Formula & Space group & Theory & Remark & Result \\
\hline
Sm$_{3}$WO$_{9}$B & P6$_{3}$, No. 173 & DFT-r2SCAN & signs depend on the cell's orientation & 33 component of the linear electro-optic tensor r 1.96 pm/V; 41 component of the linear electro-optic tensor r -0.10 pm/V; 51 component of the linear electro-optic tensor r -0.07 pm/V; 13 component of the linear electro-optic tensor r 0.03 pm/V \\
BiCa$_{2}$SbO$_{6}$ & R3, No. 146 & DFT-r2SCAN & signs depend on the cell's orientation & 33 component of the linear electro-optic tensor r 6.53 pm/V; 51 component of the linear electro-optic tensor r 2.66 pm/V; 13 component of the linear electro-optic tensor r 2.45 pm/V; 11 component of the linear electro-optic tensor r -0.80 pm/V; 22 component of the linear electro-optic tensor r 0.64 pm/V; 41 component of the linear electro-optic tensor r 0.26 pm/V \\
Zr2Se3S3 & Pm & r²SCAN and r²SCAN+rVV10 & signs depend on the cell's orientation & 62 component of the linear electro-optic tensor r 0.16 pm/V; 21 component of the linear electro-optic tensor r 0.09 pm/V; 23 component of the linear electro-optic tensor r -0.05 pm/V; 42 component of the linear electro-optic tensor r 0.03 pm/V \\
BaY6Si3B6O24F2 & P3m1 & DFT-r2SCAN & signs depend on the cell's orientation & 33 component of the linear electro-optic tensor r -3.88 pm/V; 51 component of the linear electro-optic tensor r 1.44 pm/V; 13 component of the linear electro-optic tensor r 1.13 pm/V; 22 component of the linear electro-optic tensor r -0.11 pm/V \\
GaPO$_{4}$ & C222$_{1}$, No. 20 & DFT-r2SCAN & signs depend on the cell's orientation & 63 component of the linear electro-optic tensor r 1.00 pm/V; 52 component of the linear electro-optic tensor r 0.84 pm/V; 41 component of the linear electro-optic tensor r 0.63 pm/V \\
Sn$_{4}$OF$_{6}$ & P2$_{1}$2$_{1}$2$_{1}$, No. 19 & DFT-r2SCAN & signs depend on the cell's orientation & 63 component of the linear electro-optic tensor r 1.25 pm/V; 52 component of the linear electro-optic tensor r 0.48 pm/V; 41 component of the linear electro-optic tensor r 0.47 pm/V \\
CsBrO$_{3}$ & R3m, No. 160 & DFT-r2SCAN & signs depend on the cell's orientation & 33 component of the linear electro-optic tensor r -1.66 pm/V; 51 component of the linear electro-optic tensor r 0.64 pm/V; 13 component of the linear electro-optic tensor r 0.57 pm/V; 22 component of the linear electro-optic tensor r -0.49 pm/V \\
SiTe & Cm, No. 8 & r²SCAN and r²SCAN+rVV10 & signs depend on the cell's orientation & 33 component of the linear electro-optic tensor r 39.9 pm/V; 31 component of the linear electro-optic tensor r -24.2 pm/V; 53 component of the linear electro-optic tensor r -23.9 pm/V; 13 component of the linear electro-optic tensor r 19.0 pm/V; 11 component of the linear electro-optic tensor r -15.6 pm/V; 51 component of the linear electro-optic tensor r 12.8 pm/V \\
MoTiY$_{2}$O$_{8}$ & I$\bar{4}$, No. 82 & DFT-r2SCAN & signs depend on the cell's orientation & 41 component of the linear electro-optic tensor r -3.87 pm/V; 63 component of the linear electro-optic tensor r -2.64 pm/V; 13 component of the linear electro-optic tensor r -1.64 pm/V; 51 component of the linear electro-optic tensor r -1.09 pm/V \\
P2O5 & Fdd2 & DFT-r2SCAN & signs depend on the cell's orientation & 42 component of the linear electro-optic tensor r -1.46 pm/V; 51 component of the linear electro-optic tensor r -1.35 pm/V; 33 component of the linear electro-optic tensor r -0.75 pm/V; 13 component of the linear electro-optic tensor r 0.10 pm/V; 23 component of the linear electro-optic tensor r -0.03 pm/V \\
MoNa$_{3}$O$_{3}$N & Pmn2$_{1}$, No. 31 & DFT-r2SCAN & signs depend on the cell's orientation & 33 component of the linear electro-optic tensor r -3.39 pm/V; 23 component of the linear electro-optic tensor r -0.84 pm/V; 42 component of the linear electro-optic tensor r -0.69 pm/V; 13 component of the linear electro-optic tensor r -0.55 pm/V; 51 component of the linear electro-optic tensor r -0.49 pm/V \\
WCaON$_{2}$ & P1, No. 1 & DFT-r2SCAN & signs depend on the cell's orientation & 41 component of the linear electro-optic tensor r -3.15 pm/V; 52 component of the linear electro-optic tensor r -3.06 pm/V; 43 component of the linear electro-optic tensor r 1.54 pm/V; 61 component of the linear electro-optic tensor r 1.19 pm/V; 21 component of the linear electro-optic tensor r -0.66 pm/V; 53 component of the linear electro-optic tensor r -0.29 pm/V \\